DFT results

Ba2HfSe4 (P21/m) by PBEsol → volume of the unit cell 447.8 Å³, number of atoms in the cell 14
PbMn2O5 (P-1) by r2SCAN+U+rVV10 → volume of the conventional unit cell (16 atoms) 206.4 Å³, volume per atom 12.90 Å³
C3FLaO9Ra2 (P21/m) by r2SCAN → unit cell volume 458.6 Å³, number of formula units Z 2
Al2InP3 (P3m1) by GFN1-xTB (tight binding) → cell volume (6 atoms) 138.6 Å³
Cd2Co3N2Ni3 (P4mm) by PET-OMat-S (machine-learned potential) → cell volume (Z = 1) 114.6 Å³
ordered Cd0.125Zn0.875O (P3m1) by HSE06 → volume of the conventional unit cell 200.7 Å³, number of atoms in the cell 16, volume per atom 12.54 Å³
Al4O8Si (C2/m) by PBEsol → volume of the conventional unit cell (Z = 2) 249.2 Å³
AlSe (I4/mcm) by PBEsol → unit-cell volume 352.7 Å³, number of formula units Z 8, volume per atom 22.04 Å³
CoCrTa2 (P4/mmm) by HSE06 → unit-cell volume 56.95 Å³, number of formula units Z 1
Ni4B3 (Pnma) by r2SCAN → cell volume 230.4 Å³, number of atoms in the cell 28
CoMn (P4/mmm) by rMS-RPBEl → unit-cell volume 21.50 Å³, number of formula units Z 1, volume per atom 10.75 Å³
Nb by GFN1-xTB (tight binding) → cell volume 38.10 Å³, number of atoms in the cell 2
CoFeMnNi5 (Pmmm) by SevenNet-0 (machine-learned potential) → conventional cell volume (Z = 1) 88.86 Å³, volume per atom 11.11 Å³
Se2Zn (P-3m1) by LDA → cell volume V (3 atoms) 59.08 Å³
ordered Bi2Se1.5S1.5 (Pmc21) by r2SCAN+D4 → unit cell volume (20 atoms) 536.4 Å³
Mo2S3Se (P3m1) by vdW-DF-cx → conventional cell volume 108.9 Å³, number of formula units Z 1, volume per atom 18.16 Å³
ScCu3In2O6 (C2/m) by r2SCAN+D3(BJ)-ATM → conventional cell volume (24 atoms) 319.1 Å³
Ba8O15 (I4mm) by HSEsol → cell volume 757.6 Å³, number of atoms in the cell 46, volume per atom 16.47 Å³
AlCaSiZn2 (Imm2) by optB86b-vdW → cell volume V 182.9 Å³, number of atoms in the cell 10
Cu2P2Zr (P-3m1) by LDA → cell volume V 73.64 Å³, number of atoms in the cell 5
Ga4V2Zr (I4/mmm) by PET-OMat-S (machine-learned potential) → unit cell volume 219.9 Å³, number of formula units Z 2
CuO3Pt (R-3) by MACE-MPA-0 (machine-learned potential) → volume of the unit cell (hexagonal axes) 336.2 Å³, number of atoms in the cell 30
CH3NH3GeCl3 (R3m) by r2SCAN → volume of the unit cell (hexagonal axes, 36 atoms) 547.2 Å³
LiBi2 (Pnnm) by r2SCAN → volume of the unit cell (6 atoms) 170.7 Å³
Al2Ga3InN6 (P3m1) by PBE → volume of the unit cell (Z = 1) 144.7 Å³
LaNbO4 (I41/amd) by r2SCAN+rVV10 → unit cell volume (Z = 4) 392.6 Å³
Ir2Sb2TeS (P21) by MACE-MPA-0+D3(BJ) (machine-learned potential) → unit cell volume (12 atoms) 243.1 Å³, volume per atom 20.26 Å³
Pd5Pt4 (I4/mmm) by r2SCAN → unit-cell volume (Z = 2) 274.0 Å³
Mg2Au3Ga (P-3m1) by PBE → unit cell volume (6 atoms) 106.8 Å³, volume per atom 17.80 Å³
Co2NiRu5 (I4/mmm) by SevenNet-0 (machine-learned potential) → unit cell volume (16 atoms) 202.7 Å³
H2SSr2 (P-3m1) by PBEsol → unit cell volume (5 atoms) 102.1 Å³
CdCsErTe3 (Cmcm) by r2SCAN+rVV10 → cell volume (Z = 4) 878.4 Å³